| crystal | space group | method | result |
|---|---|---|---|
| Tl$_{2}$Ru$_{2}$O$_{7}$ | Fd-3m, #227 | r2SCAN | unit cell volume (88 atoms) 1068 Å³; volume per atom 12.14 Å³ |
| TaCoIr | Cmmm | r2SCAN | unit cell volume 167.0 Å³; number of formula units Z 4 |
| SrNb$_{6}$O$_{16}$ | Amm2, #38 | HSE06 | unit cell volume (Z = 2) 587.9 Å³ |
| CoPtNi | Imm2, #44 | CHGNet 0.3.0 (machine-learned potential) | unit cell volume 75.61 Å³; number of atoms in the cell 6 |